Within DFT-PBEsol, BaAgZn2 in Fm-3m is found to have a unit cell volume (Z = 4) of 365.4 Å³.
Within DFT (LDA), CsCl-type CsBr is found to have a volume of the conventional unit cell (Z = 1) of 70.44 Å³.
Within revTPSS, orthorhombic RuB₄ in No. 58 is found to have a cell volume (10 atoms) of 81.05 Å³ and a volume per atom of 8.105 Å³.
Within DFT-r2SCAN, rhombohedral SrTeF₆ in No. 148 is found to have a cell volume (hexagonal axes) of 329.0 Å³ and a number of atoms in the cell of 24.
AgAl7 in Pmmm was studied in DFT (LDA), where its conventional cell volume equals 127.7 Å³ and its number of formula units Z equals 1.
monoclinic Rb₂AgInBr₆ in No. 14 was studied in r2SCAN+rVV10, where its conventional cell volume (20 atoms) equals 630.2 Å³ and its volume per atom equals 31.51 Å³.
Within revPBE0, MgSiO₃ post-perovskite in No. 63 is found to have a volume of the unit cell (20 atoms) of 164.0 Å³ and a volume per atom of 8.202 Å³.
Within PET-MAD-S 1.6 (machine-learned potential), orthorhombic SnCSi₂₂ in No. 38 is found to have a unit cell volume of 941.2 Å³ and a number of atoms in the cell of 48.
rhombohedral MnSnO₃ in No. 155 was studied in DFT-PBEsol (remark: not the ground state), where its unit cell volume (hexagonal axes) equals 357.7 Å³ and its number of atoms in the cell equals 30.
Within rev-vdW-DF2, trigonal PbSiCSn in No. 156 is found to have a unit cell volume of 165.0 Å³, a number of atoms in the cell of 8 and a volume per atom of 20.62 Å³.
B3 AlAs was studied in rSCAN, where its unit cell volume equals 183.0 Å³ and its number of atoms in the cell equals 8.
orthorhombic PtSiS in No. 29 was studied in r2SCAN+rVV10, where its unit-cell volume (Z = 4) equals 194.4 Å³ and its volume per atom equals 16.20 Å³.
Within LAK, tetragonal KLaHf₂O₆ in No. 121 is found to have a volume of the unit cell of 275.4 Å³ and a number of atoms in the cell of 20.
tetragonal Pb₃CdTe₄ in No. 123 was studied in GFN1-xTB (tight binding), where its unit cell volume equals 238.8 Å³ and its number of atoms in the cell equals 8.
tetragonal Sc₄AlInSi₄ in No. 83 was studied in mBEEF, where its unit cell volume equals 179.2 Å³ and its number of formula units Z equals 1.
Zn3WN4 in Pmn21 was studied in r2SCANh, where its unit cell volume (Z = 2) equals 194.4 Å³ and its volume per atom equals 12.15 Å³.
tetragonal Th₃IrO₄H₅ in No. 123 was studied in r2SCAN+rVV10, where its unit cell volume (13 atoms) equals 146.2 Å³ and its volume per atom equals 11.25 Å³.
Within DFT-r2SCAN, monoclinic ordered In₀.₂₅Al₀.₇₅As₀.₂₅Sb₀.₇₅ in No. 8 is found to have a conventional cell volume of 463.3 Å³, a number of atoms in the cell of 16 and a volume per atom of 28.96 Å³.
Within DFT-r2SCAN, cubic Yb₂Ti₂O₇ in No. 227 is found to have a cell volume of 1005 Å³ and a number of formula units Z of 8.
rhombohedral Na₂Ca₆BiSbO₁₂ in No. 148 was studied in SevenNet-l3i5 (machine-learned potential), where its conventional cell volume (hexagonal axes, Z = 3) equals 919.9 Å³.
Within rVV10, orthorhombic Ti₂TaGe₂Si₄ in No. 21 is found to have a unit cell volume of 274.7 Å³ and a number of formula units Z of 2.
Within Stillinger-Weber (force field), monoclinic Cd₃STe₂ in No. 8 is found to have a unit cell volume of 736.9 Å³ and a number of formula units Z of 4.
triclinic C₆H₂B₂F₂Se₄ in No. 2 was studied in r2SCAN+D3(BJ), where its volume of the unit cell equals 254.8 Å³, its number of atoms in the cell equals 16 and its volume per atom equals 15.93 Å³.
orthorhombic NaSe in No. 71 was studied in DFT-PBEsol, where its cell volume (8 atoms) equals 197.7 Å³.